Computed values

Crystal & Space group & Case & Method & Remark & Result \\
\hline
CuAu-ordered In$_{0.5}$Ga$_{0.5}$P & - & interstitial H atom, under the most favorable growth conditions for the defect & r2SCAN with HSE06 band edges & - & energy of formation for net charge +1 with the electron chemical potential at the VBM 1.03 eV; energy of formation for net charge -1 with the electron chemical potential at the VBM 3.39 eV \\
indium orthovanadate-V & - & Sn replacing In, under the most favorable growth conditions for the defect & r2SCAN with HSE06 band edges & further charges may be stable & energy of formation for net charge +1 with the electron chemical potential at the VBM -2.13 eV; energy of formation for net charge 0 with the electron chemical potential at the VBM 0.56 eV \\
Sr3BiN & Pm-3m & N vacancy, in the growth that favours it most & r2SCAN+rVV10 with HSE06 band edges & further charges may be stable & energy of formation for net charge +3 with the electron chemical potential at the VBM -1.50 eV; energy of formation for net charge +2 with the electron chemical potential at the VBM -1.66 eV \\
rock-salt PbSe & Fm-3m & O on Se's site, in the growth that favours it most & r2SCAN+rVV10 with HSE06 band edges & - & energy of formation for net charge 0 with the electron chemical potential at the VBM 0.91 eV \\
pyrochlore indium digermanate & - & Al replacing Ge, under the most favorable growth conditions for the defect & r2SCAN with HSE06 band edges & further charges may be stable & energy of formation for net charge +3 with the electron chemical potential at the VBM 1.42 eV; energy of formation for net charge +2 with the electron chemical potential at the VBM 1.04 eV; energy of formation for net charge +1 with the electron chemical potential at the VBM 0.97 eV; energy of formation for net charge 0 with the electron chemical potential at the VBM 1.81 eV; energy of formation for net charge -1 with the electron chemical potential at the VBM 2.76 eV \\
BaHgSe2 & Pmc21 & Hg on Ba's site, site 2a at 0 0.39 0.32, in the growth that favours it most & r2SCAN+rVV10 with HSE06 band edges & - & energy of formation for net charge +2 with the electron chemical potential at the VBM 0.98 eV; energy of formation for net charge +1 with the electron chemical potential at the VBM 1.47 eV; energy of formation for net charge 0 with the electron chemical potential at the VBM 0.99 eV; energy of formation for net charge -1 with the electron chemical potential at the VBM 2.36 eV; energy of formation for net charge -2 with the electron chemical potential at the VBM 3.73 eV \\
AgIn5Se8 & P-42m & Sr on Ag's site, in the growth that favours it most & r2SCAN+rVV10 with HSE06 band edges & - & energy of formation for net charge +1 with the electron chemical potential at the VBM 0.48 eV; energy of formation for net charge 0 with the electron chemical potential at the VBM 1.65 eV \\
zinc aluminum telluride & I-4, tetragonal & Te self-interstitial, under the most favorable growth conditions for the defect & r2SCAN+rVV10 with HSE06 band edges & - & energy of formation for net charge +4 with the electron chemical potential at the VBM 2.09 eV; energy of formation for net charge +3 with the electron chemical potential at the VBM 1.50 eV; energy of formation for net charge -1 with the electron chemical potential at the VBM 4.67 eV \\